Simulation summary

At the r2SCAN level, Laves phase Bi2Rb shows a unit cell volume (24 atoms) of 885.9 Å³.
According to r2SCAN, In3ScS6 (R-3) has a unit cell volume (hexagonal axes, Z = 6) of 1321 Å³ and a volume per atom of 22.02 Å³.
At the r2SCAN level, SnGaAuPd2 (P3m1) shows a unit cell volume (Z = 1) of 91.98 Å³ and a volume per atom of 18.40 Å³.
At the rev-vdW-DF2 level, Mn2Ge (P6_3/mmc) shows a cell volume V of 75.12 Å³ and a number of formula units Z of 2.